First-principles data

orthorhombic Ga$_2$SeS$_2$ (Imm2, no. 44) by DFT (PBE) -> unit cell volume (Z = 2) 238.6 Å³
orthorhombic Tm$_9$Co$_5$Si$_8$ (Immm, no. 71) by DFT (PBE) -> unit cell volume 794.6 Å³, number of atoms in the cell 44
tetragonal Mg$_2$GeSiSb$_4$ (I$\bar{4}$, no. 82) by DFT (r2SCAN) -> conventional cell volume 493.1 Å³, number of formula units Z 2
trigonal Al$_3$As$_2$Sb (P3m1, no. 156) by DFT (PBE) -> conventional cell volume 154.0 Å³, number of atoms in the cell 6
tetragonal Co$_2$BeB$_2$ (P4/mbm, no. 127) by DFT (r2SCAN) -> volume of the unit cell (Z = 2) 76.90 Å³
InSbS3 (Pnma) by HSE06+D3 -> cell volume V (20 atoms) 449.8 Å³, volume per atom 22.49 Å³
rhombohedral MgZr$_2$H$_6$ (R$\bar{3}$m, no. 166) by DFT (PBE) -> volume of the conventional unit cell (hexagonal axes, 27 atoms) 244.4 Å³, volume per atom 9.050 Å³
pyrite-type RuTe$_2$ by PET-OMAD-S (machine-learned potential) -> unit cell volume (Z = 4) 261.7 Å³
Ba3In2O6 (I4/mmm) by hybrid DFT (HSE06) -> volume of the conventional unit cell 380.4 Å³, number of formula units Z 2
triclinic C$_{23}$H$_{11}$F$_5$Te$_2$S$_2$ (P$\bar{1}$, no. 2) by r2SCAN+D3(BJ) -> volume of the unit cell 1060 Å³, number of atoms in the cell 86, volume per atom 12.32 Å³
tetragonal GaAl$_4$As$_5$ (I$\bar{4}$, no. 82) by GFN1-xTB (tight binding) -> unit-cell volume 442.8 Å³, number of atoms in the cell 20, volume per atom 22.14 Å³
monoclinic InGa$_4$Al$_3$As$_8$ (Pm, no. 6) by DFT (PBEsol) -> volume of the unit cell 373.9 Å³, number of atoms in the cell 16, volume per atom 23.37 Å³
trigonal Al$_3$P$_2$As (P3m1, no. 156) by DFT (PBE) -> unit-cell volume 130.3 Å³, number of atoms in the cell 6
orthorhombic Cu$_2$ZnSnS$_2$Te$_2$ (Fmm2, no. 42) by hybrid DFT (HSE06) -> conventional cell volume 779.1 Å³, number of formula units Z 4
Mg2PdGa (Fm-3m) by DFT (PBEsol) -> unit cell volume (Z = 4) 266.9 Å³
triclinic La$_2$PtO$_5$ (P$\bar{1}$, no. 2) by DFT (r2SCAN) -> volume of the unit cell (16 atoms) 243.7 Å³